At the r²SCAN level, monoclinic Ca3La2N4 (space group C2/m) shows an elastic constant (C11) of 116 GPa, an elastic constant (C12) of 16.1 GPa, an elastic constant (C13) of 47.0 GPa, an elastic constant (C22) of 151 GPa, an elastic constant (C23) of 30.6 GPa and an elastic constant (C33) of 97.2 GPa. According to r²SCAN, IrAsS (space group Pca21) has an elastic constant (C44) of 102 GPa, an elastic constant (C55) of 99.0 GPa and an elastic constant (C66) of 102 GPa. According to r²SCAN, monoclinic AlAu6Y (space group C2/m) has an elastic constant (C46) of 2.8 GPa. According to r²SCAN+U, monoclinic Au2CoF8 (space group P21/c) has an elastic constant (C11) of 61.7 GPa, an elastic constant (C12) of 14.8 GPa, an elastic constant (C13) of 24.1 GPa, an elastic constant (C22) of 34.4 GPa, an elastic constant (C23) of 15.4 GPa and an elastic constant (C33) of 48.2 GPa.